Crystal	Symmetry	System	Theory	Remark	Result
BiBr2F	Immm	-	r2SCAN+rVV10	-	electron effective mass m* (in-plane) 0.44 mₑ; electron DOS mass m_de 2.2 mₑ; conduction-band effective DOS at 300 K 7.9e+19 per cm³; energy difference between the first and second conduction bands 0.76 eV; hole effective mass 2.0 mₑ; in-plane m_h* 1.5 mₑ
Sb24S76 glass	-	-	r2SCAN+rVV10	-	gravimetric density 3.307 g cm⁻³; average nearest-neighbor bond length 2.358 angstrom
monoclinic platinum chromium telluride (PtCrTe4)	P2/m	-	HSE06	-	calculated band gap E_g 0.00 eV
orthorhombic niobium gallium germanide (NbGaGe)	Cmcm	-	r2SCAN	-	stiffness matrix element C11 271 GPa; stiffness matrix element C12 73.8 GPa; stiffness matrix element C13 131 GPa; stiffness matrix element C22 217 GPa; stiffness matrix element C23 77.2 GPa; stiffness matrix element C33 279 GPa
orthorhombic Zr6MoIr5 intermetallic	Cmmm	-	r2SCAN	-	reflectivity at 450 nm 50 %; reflectivity at 550 nm 52 %; reflectivity at 633 nm 54 %; reflectivity at 650 nm 54 %
Bi2Sb4As3Se3	P-1	-	r2SCAN	-	ΔE_f -0.01 eV per atom
Na2Sn2Ge2O7	P-3	-	HSE06	-	calculated minimum direct band gap 3.80 eV; calculated band gap in the presence of spin-orbit coupling 2.74 eV; calculated smallest direct gap including spin–orbit coupling (SOC) 3.78 eV
Ca2Ag2Al3	C2/m	-	r2SCAN	-	atomic volume 21.3 Å³/atom
tetragonal Zr4CuAg intermetallic	P4/mmm	-	r2SCAN	-	atomic volume 20.3 Å³/atom
CaAl2Si2-type BaMg2As2	-	Li_{Mg}	r2SCAN+rVV10 with HSE06 band edges	further charges may be stable	number of unpaired electrons (q = 0) 1; number of unpaired electrons (q = -1) 0.00
cubic lanthanum manganese tin carbide (La21Mn8Sn7C12)	Fm-3m	-	r2SCAN	-	La 5d orbital occupancy per atom 2.0; occupied La 5d band center relative to the Fermi level -1.96 eV; La 4f orbital occupancy per atom 0.1; occupied La 4f band center relative to the Fermi level -1.64 eV; Mn 3d orbital occupancy per atom 5.6; occupied Mn 3d band center relative to the Fermi level -2.78 eV
La2ZnIn	Fm-3m	-	r2SCAN	-	distance between the nearest lanthanum and indium atoms 3.36 angstrom; distance between the nearest lanthanum and zinc atoms 3.36 angstrom
monoclinic thallium yttrium neptunium chloride (Tl2YNpCl8)	P2/m	-	r2SCAN+rVV10	-	net magnetization 0.12 T
tetragonal Mo3RhPt2 intermetallic	P4/mmm	-	PBEsol+SOC	-	D(E) averaged from about 0.2 eV below to about 0.2 eV above E_F 0.729 states/eV per atom
triclinic V3O5F	P-1	-	HSE06	-	calculated minimum direct band gap 1.15 eV
orthorhombic barium tin nitride (Ba2SnN2)	Cmce	-	r2SCAN	-	principal component of the electric field gradient at the tin site 24.6 ×10²¹ V/m²; tin electric field gradient (EFG) asymmetry parameter 0.23